crystal	space group	method	remark	result
Ba4Zr3S10	I4/mmm	r2SCAN with spin–orbit coupling	The undoped crystal's own electrons and holes change the coefficient by 10 μV/K or more up to 10¹⁸ per cm³ at 600 K and up to 10¹⁹ at 900 K, and the second set's often at heavier doping and lower temperature too. Those values, of which some even have their sign reversed, hang on the gap, and on giving electrons and holes the same relaxation time. r2SCAN usually makes a gap too narrow. HSE06 gives these bands a gap of 1.18 eV	undoped Seebeck coefficient (600 K) -489 μV/K; undoped Seebeck coefficient (900 K) -330 μV/K
Be2Sn2As3P	No. 5	r2SCAN with spin–orbit coupling	The undoped crystal's own electrons and holes change the coefficient by 10 μV/K or more up to 10¹⁸ per cm³ at 900 K, and the second set's often at heavier doping and lower temperature too. Those values hang on the gap, and on giving electrons and holes the same relaxation time. r2SCAN usually makes a gap too narrow. HSE06 gives these bands a gap of 1.26 eV	undoped Seebeck coefficient (600 K) -17 μV/K; undoped Seebeck coefficient (900 K) -1 μV/K
Se2S	No. 4	r2SCAN with spin–orbit coupling	-	undoped Seebeck coefficient (best conducting, 900 K) -293 μV/K; undoped Seebeck coefficient (third, 900 K) 294 μV/K
La2Cu2O2TeSe	No. 99	r2SCAN with spin–orbit coupling	-	undoped Seebeck coefficient (900 K) -138 μV/K
BaIn	Cmcm	r2SCAN with spin–orbit coupling	The undoped crystal's own electrons and holes change the coefficient by 10 μV/K or more up to 10²¹ per cm³ at 300 K, up to 10²¹ at 600 K and up to 10²¹ at 900 K, and the second set's often at heavier doping and lower temperature too. Those values, of which some even have their sign reversed, hang on the overlap, and on giving electrons and holes the same relaxation time. r2SCAN can close a real gap. HSE06 gives these bands no gap	undoped Seebeck coefficient (a, 300 K) 8 μV/K; undoped Seebeck coefficient (a, 600 K) -15 μV/K; undoped Seebeck coefficient (a, 900 K) -34 μV/K; undoped Seebeck coefficient (b, 300 K) 12 μV/K; undoped Seebeck coefficient (b, 600 K) 14 μV/K; undoped Seebeck coefficient (b, 900 K) 12 μV/K
TiSi2-type RuAl2	-	HSE06 with spin–orbit coupling	-	undoped Seebeck coefficient (300 K) 718 μV/K; undoped Seebeck coefficient (600 K) 343 μV/K; undoped Seebeck coefficient (900 K) 217 μV/K
Ag2SiTe2Se	No. 36	HSE06 with spin–orbit coupling	-	undoped Seebeck coefficient (a, 600 K) -181 μV/K; undoped Seebeck coefficient (a, 900 K) 16 μV/K; undoped Seebeck coefficient (b, 600 K) -625 μV/K; undoped Seebeck coefficient (b, 900 K) -298 μV/K; undoped Seebeck coefficient (c, 600 K) -780 μV/K; undoped Seebeck coefficient (c, 900 K) -475 μV/K
Bi3InTe6	No. 160	HSE06 with spin–orbit coupling	-	undoped Seebeck coefficient (a, 300 K) -51 μV/K; undoped Seebeck coefficient (a, 600 K) -56 μV/K; undoped Seebeck coefficient (a, 900 K) -72 μV/K
ZrAs2	No. 62	r2SCAN with spin–orbit coupling	The undoped crystal's own electrons and holes change the coefficient by 10 μV/K or more up to 10²⁰ per cm³ at 300 K, up to 10²¹ at 600 K and up to 10²¹ at 900 K, and the second set's often at heavier doping and lower temperature too. Those values, of which some even have their sign reversed, hang on the overlap, and on giving electrons and holes the same relaxation time. r2SCAN can close a real gap. HSE06 gives these bands no gap	undoped Seebeck coefficient (c, 300 K) -17 μV/K; undoped Seebeck coefficient (c, 600 K) -16 μV/K; undoped Seebeck coefficient (c, 900 K) -15 μV/K
Cu2SnSe2S	No. 36	r2SCAN with spin–orbit coupling	The undoped crystal's own electrons and holes change the coefficient by 10 μV/K or more up to 10¹⁹ per cm³ at 300 K, up to 10²⁰ at 600 K and up to 10²⁰ at 900 K, and the second set's often at heavier doping and lower temperature too. Those values, of which some even have their sign reversed, hang on the gap, and on giving electrons and holes the same relaxation time. r2SCAN usually makes a gap too narrow. HSE06 gives these bands a gap of 0.43 eV	undoped Seebeck coefficient (c, 300 K) -88 μV/K; undoped Seebeck coefficient (c, 600 K) -74 μV/K; undoped Seebeck coefficient (c, 900 K) -52 μV/K
1T-HfS2	-	r2SCAN with spin–orbit coupling	The undoped crystal's own electrons and holes change the coefficient by 10 μV/K or more up to 10¹⁸ per cm³ at 900 K, and the second set's often at heavier doping and lower temperature too. Those values hang on the gap, and on giving electrons and holes the same relaxation time. r2SCAN usually makes a gap too narrow. HSE06 gives these bands a gap of 1.84 eV	undoped Seebeck coefficient (a, 600 K) -811 μV/K; undoped Seebeck coefficient (a, 900 K) -502 μV/K; undoped Seebeck coefficient (c, 600 K) 1019 μV/K; undoped Seebeck coefficient (c, 900 K) 738 μV/K
HfTi2Ni4As4	No. 6	r2SCAN with spin–orbit coupling	The undoped crystal's own electrons and holes change the coefficient by 10 μV/K or more up to 10²⁰ per cm³ at 300 K, up to 10²¹ at 600 K and up to 10²¹ at 900 K, and the second set's often at heavier doping and lower temperature too. Those values, of which some even have their sign reversed, hang on the overlap, and on giving electrons and holes the same relaxation time. r2SCAN can close a real gap. HSE06 gives these bands no gap	undoped Seebeck coefficient (third, 300 K) -37 μV/K; undoped Seebeck coefficient (third, 600 K) -47 μV/K; undoped Seebeck coefficient (third, 900 K) -50 μV/K
CoSc7Cl12	No. 148	r2SCAN with spin–orbit coupling	The undoped crystal's own electrons and holes change the coefficient by 10 μV/K or more up to 10¹⁹ per cm³ at 300 K, up to 10²¹ at 600 K and up to 10²¹ at 900 K, and the second set's often at heavier doping and lower temperature too. Those values hang on the gap, and on giving electrons and holes the same relaxation time. r2SCAN usually makes a gap too narrow. HSE06 gives these bands a gap of 0.65 eV	undoped Seebeck coefficient (300 K) 346 μV/K; undoped Seebeck coefficient (600 K) 212 μV/K; undoped Seebeck coefficient (900 K) 162 μV/K
PrRhGe3	No. 107	HSE	-	undoped Seebeck coefficient (300 K) 0 μV/K; undoped Seebeck coefficient (600 K) 0 μV/K; undoped Seebeck coefficient (900 K) 0 μV/K
GeAsP	P21	HSE06 with spin–orbit coupling	-	undoped Seebeck coefficient (900 K) -218 μV/K
stannite-type Cu2CdSnTe4	-	r2SCAN with spin–orbit coupling	The undoped crystal's own electrons and holes change the coefficient by 10 μV/K or more up to 10¹⁹ per cm³ at 300 K, up to 10²⁰ at 600 K and up to 10²⁰ at 900 K, and the second set's often at heavier doping and lower temperature too. Those values, of which some even have their sign reversed, hang on the gap, and on giving electrons and holes the same relaxation time. r2SCAN usually makes a gap too narrow. HSE06 gives these bands a gap of 0.51 eV	undoped Seebeck coefficient (a, 300 K) -95 μV/K; undoped Seebeck coefficient (a, 600 K) -72 μV/K; undoped Seebeck coefficient (a, 900 K) -56 μV/K; undoped Seebeck coefficient (c, 300 K) -62 μV/K; undoped Seebeck coefficient (c, 600 K) -36 μV/K; undoped Seebeck coefficient (c, 900 K) -11 μV/K